Simulation summary

HSE gives Fe_Hf in Hf0.1667Si0.1667O0.6667 glass (remark: this method missed its lab check; a learned potential made the glass; only 2 of 6 sites gave a value) a standard deviation over sites of the vertical charge transition level above the VBM, charge -2 to -3 of 0.11 eV.
HSE gives As_Al in Al0.5N0.5 glass (remark: this method missed its lab check in oxides; a learned potential made the glass; often inside a band) a standard deviation over sites of the vertical charge transition level above the VBM, charge +1 to +2 of 0.29 eV.
HSE gives Yb on Hf's site in amorphous HfO2 (remark: this method missed its lab check; a learned potential made the glass) a standard deviation over sites of the vertical charge transition level above the VBM, charge 0 to -1 of 0.13 eV and a standard deviation over sites of the vertical charge transition level above the VBM, charge -2 to -1 of 0.43 eV.
HSE gives Os on In's site in amorphous InGaZnO4 (remark: this method missed its lab check; a learned potential made the glass; often inside a band) a standard deviation over sites of the vertical charge transition level above the VBM, charge +2 to +3 of 0.45 eV, a standard deviation over sites of the vertical charge transition level above the VBM, charge +2 to +1 of 0.16 eV and a standard deviation over sites of the vertical charge transition level above the VBM, charge -1 to 0 of 0.31 eV.
HSE gives N_O in Si0.3333O0.6667 glass (remark: this method missed its lab check; a learned potential made the glass; HSE06 spreads holes too much in silica; often inside a band) a standard deviation over sites of the vertical charge transition level above the VBM, charge 0 to +1 of 0.10 eV.
HSE predicts that F_N in Al0.4286N0.1429O0.4286 glass (remark: this method missed its lab check in oxides; a learned potential made the glass; only 3 of 6 sites gave a value) has a standard deviation over sites of the vertical charge transition level above the VBM, charge 0 to +1 of 0.73 eV.
HSE predicts that Zn_Si in Hf0.1818Si0.1818N0.1818O0.4545 glass (remark: this method missed its lab check in oxides; a learned potential made the glass) has a standard deviation over sites of the vertical charge transition level above the VBM, charge -1 to -2 of 0.50 eV.